First-principles data

Sb3Se7 glass
functional: r²SCAN+rVV10
energy of formation: -0.103 eV/atom